Simulation summary

According to r2SCAN, the Hf₅Ge₃/InGaP₂ (110) interface has a specific interface energy γ_i of 0.10 J/m^2.
According to r2SCAN, Mg₆Ga₅Bi in No. 65 has a K_0 of 51 GPa.
At the r2SCAN level, K₂MgH₃F in No. 71 ((001) plane strained biaxially by +1%) shows a calculated E_g of 4.1 eV.
At the r2SCAN level, Sr₄Sn₄O₁₁ in No. 1 (remark: signs depend on the cell's orientation) shows a r12 of 39.5 pm/V, a r21 of -38.6 pm/V, a r22 of 32.1 pm/V, a r11 of -25.4 pm/V, a r62 of -18.2 pm/V and a r61 of 13.4 pm/V.
According to SevenNet-l3i5 (machine-learned potential), Sn₂Bi₂Te₂S₃ in No. 8 has an enthalpy of formation of -0.3 eV per atom.
At the r2SCAN level, BaSiO3 in P21/c shows a K_0 of 74 GPa.
According to r2SCAN, Hf4Ni15Al in P4/mmm has a resistivity × MFP, worst axis of 121 ×10⁻¹⁶ Ω m² and a degree of transport spin polarisation of 23 %.
At the HSE06 level, Ta14W13MoO76Te in R3 shows a calculated E_g^SOC of 2.08 eV.
At the r²SCAN+U level, CaNiF4 in C2/c shows a d_NN(Ni–F) of 1.89 Å and a d_NN(Ca–F) of 2.24 Å.
According to PBEsol+SOC, LiNbO3-type LiUO₃ has a magnetic moment per atom of 0.1 μB per atom.
At the r2SCAN level, YMg₄Ga₂ in No. 65 shows an elastic stiffness constant C11 of 86.5 GPa, an elastic stiffness constant C12 of 32.5 GPa, an elastic stiffness constant C13 of 42.9 GPa, an elastic stiffness constant C22 of 98.9 GPa, an elastic stiffness constant C23 of 36.1 GPa and an elastic stiffness constant C33 of 81.7 GPa.
According to HSE06, Hf vacancy in amorphous HfO2 (mean over sites) (remark: this method missed its lab check; a learned potential made the glass; only 1 of 6 sites gave a value) has an E_t − E_V, vertical transition -2 → -3 of 6.12 eV and an unrelaxed charge transition level, energy below E_CBM, -2 → -3 in the -2 geometry of -0.49 eV.
At the r2SCAN level, the (001) surface of SrIrGe3 in I4mm (ending in half a plane of Ge over Sr) shows a WF of 3.5 eV.
According to r2SCAN, KPdZrF₇ in No. 52 has an electron mass parallel to the c-axis of 17 m_0.
According to r2SCAN, titanium incorporated on the zirconium sublattice next to germanium incorporated on the zirconium sublattice in m-ZrO₂ has a metastable (0/-) thermodynamic transition level above the valence band edge of 3.29 eV and a metastable (-/2-) thermodynamic transition level above the valence band edge of 2.75 eV.
According to r²SCAN+U, Mn₂VO₆ in No. 136 (evaluated at temperature T = 300 K) has a phononic part of the thermal conductivity of 28 W m-1 K-1, an isotopically pure lattice thermal conductivity of 28 W m-1 K-1, a phonon thermal conductivity for a grain size of 100 nm of 16 W m-1 K-1, a thermal diffusivity α (lattice only) of 8.9 mm²/s, a heat capacity at constant volume (C_v) of 3.12 MJ/(m³ K) and an anharmonic phonon linewidth as a percentage of phonon frequency (weighted by heat capacity) of 0.95.
According to r²SCAN with HSE06 band edges, Zr3Ta on amorphous HfO2 (remark: a learned potential made the glass; doubtful) has a Φ_Bp of 4.397 eV.
According to r2SCAN, FeNi₇ in No. 225 has an average volume of iron atoms by Bader partitioning of 10.1 Å3 and an average volume of nickel atoms by Bader partitioning of 10.8 Å3.
At the r²SCAN+U level, MgFe(CO₃)₂ in No. 2 shows a ΔE_hull of 0.0 meV/atom and a density ρ of 3.49 g cm⁻³. Experiment gives MgFe(CO3)2 (pistomesite, R-3c) a density of 3.42 g/cm³ (single crystal).
According to r²SCAN+U, NiVO(PO4)2 in Pnma has an enthalpy of formation of -2.1 eV per atom.
According to SevenNet-l3i5+D3(BJ) (machine-learned potential), Ca₄Ga₆O₁₂S in No. 217 has a K_0 of 85 GPa.
According to r2SCAN, Mg₆NiSn in No. 101 has a D(E_F) with spin-orbit interaction of 0.25 per eV per atom.
According to r²SCAN+rVV10, CsRb₂IrBr₆ in No. 59 has a ΔE_hull of 69 meV/atom, an E_coh per atom of 3.21 eV per atom, a density ρ of 4.16 g cm⁻³ and a DFT+SOC formation energy of -1.312 eV per atom.
According to r²SCAN+U, Ni₂VO₃(PO₄) in No. 8 has a ΔE_hull of 20 meV/atom and a density ρ of 4.24 g cm⁻³.
At the r²SCAN+rVV10 level, ordered PtSe₀.₂₅S₀.₇₅ in No. 115 shows a K_0 of 142 GPa.
According to r²SCAN+rVV10 shifted to the HSE06 gap, C₁₆H₁₈Cl₂N₂Pd in No. 2 has a refractive index at 589 nm for light polarized at 44° to a of 1.68, a principal refractive index at 589 nm (axis inclined 31° to c) of 1.97 and a principal refractive index at 589 nm approximately along b* of 2.04.
According to r2SCAN, PtCuIn₄ in No. 123 has a shear elastic modulus of 34 GPa and an E-modulus of 90 GPa.
At the r2SCAN level, melanothallite (Cu₂OCl₂) (remark: without LO-TO splitting) shows a top zone-centre optical mode of 561 cm^-1.
At the r2SCAN level, a neutral N vacancy in Ni2W(CN)8 in I4/mcm (N-rich) shows an E_f of 4.0 eV.
According to r²SCAN+rVV10, Ca(BF₄)₂ in No. 148 has an ab-plane effective electron mass of 4.6 m_0 and an electron mass parallel to the c-axis of 2.9 m_0.
At the r²SCAN+SOC level, holes in KY(BH₄)₄ in No. 63 shows a S (600 K, doping 1e+18 cm⁻³) of 788 uV/K, a S (600 K, doping 1e+19 cm⁻³) of 590 uV/K, a S (600 K, doping 1e+20 cm⁻³) of 392 uV/K and a S (600 K, doping 1e+21 cm⁻³) of 200 uV/K.
According to r2SCAN, Th₂Al₇ in No. 55 has a Re(ε) at 633 nm of -15 and a dielectric loss factor ε″ at 633 nm wavelength of 38.